Calculated properties

* Ge2Sb2S5 (space group P-3m1): DFT-LDA cell volume V 188.1 Å³, number of atoms in the cell 9
* SnO₂ (space group P6₂22): r2SCAN meta-GGA unit cell volume (9 atoms) 204.2 Å³
* Cs₂SiCl₃I₃ (space group R3m): GGA-PBE unit cell volume (hexagonal axes) 1098 Å³, number of formula units Z 3, volume per atom 40.67 Å³
* Sr5CaO6 (space group C2/m): r²SCAN+D3(BJ) volume of the unit cell 393.7 Å³, number of formula units Z 2, volume per atom 16.40 Å³
* HfTi₂N₃ (space group Immm): PET-MAD-S 1.6 (machine-learned potential) volume of the conventional unit cell 123.8 Å³, number of formula units Z 2
* Sr₂ZrSnO₆ (space group Fm3̄m): r2SCAN meta-GGA conventional cell volume (Z = 4) 554.2 Å³
* Zn₂Mo₃O₈ (space group P6₃mc): HSE06 hybrid DFT unit-cell volume 284.7 Å³, number of atoms in the cell 26
* Ba₄P₂O (space group Cmce): HISS+SOC volume of the unit cell (Z = 4) 882.6 Å³
* RbCu₂Br₃ (space group Pnma): r²SCAN+rVV10 conventional cell volume 646.3 Å³, number of formula units Z 4, volume per atom 26.93 Å³
* Pt3Te8 (space group R-3): GGA-PBEsol volume of the unit cell (hexagonal axes) 809.6 Å³, number of atoms in the cell 33
* GaGe₃HTe₄ (space group P3m1): r²SCAN+D4 volume of the conventional unit cell 243.2 Å³, number of formula units Z 1
* RaFe₂AsP (space group I4mm): GGA-PBE conventional cell volume 196.9 Å³, number of formula units Z 2
* Hg (space group P6/mmm): PET-MAD-S 1.6 (machine-learned potential) unit cell volume (3 atoms) 81.60 Å³
* Cs₂KAsF₆ (space group Fm3̄m): DFT-LDA unit-cell volume (40 atoms) 725.2 Å³
* MnFe2Ga3 (space group Cmmm): r2SCAN meta-GGA unit-cell volume 158.9 Å³, number of atoms in the cell 12
* Zn₄GeTeSe₄ (space group I4/m): N12 cell volume V 395.6 Å³, number of atoms in the cell 20
* Ta₂RhTe₆ (space group C2/m): r²SCAN+rVV10 volume of the unit cell 478.7 Å³, number of atoms in the cell 18
* Na2CdBr4 (space group Cmmm): MACE-MPA-0 (machine-learned potential) volume of the unit cell (14 atoms) 432.5 Å³, volume per atom 30.89 Å³
* Y₂Ni₂Se (space group R3̄m): r2SCAN meta-GGA unit cell volume (hexagonal axes, Z = 3) 304.1 Å³, volume per atom 20.27 Å³
* Sr₂CuO₂Br₂ (space group I4/mmm): PBE+D3(BJ) cell volume V 272.6 Å³, number of atoms in the cell 14, volume per atom 19.47 Å³
* Fe3Cu2 (space group P-3m1): MACE-MPA-0 (machine-learned potential) volume of the unit cell 67.39 Å³, number of atoms in the cell 5
* As₂Se₃ (space group P3̄m1): r²SCAN+rVV10 unit cell volume (Z = 1) 116.8 Å³
* CuHg₃AlO₅ (space group P1): r²SCAN+rVV10 unit-cell volume 549.2 Å³, number of formula units Z 4
* Be4TeSe3 (space group P-43m): MACE-MPA-0 (machine-learned potential) unit cell volume 152.2 Å³, number of formula units Z 1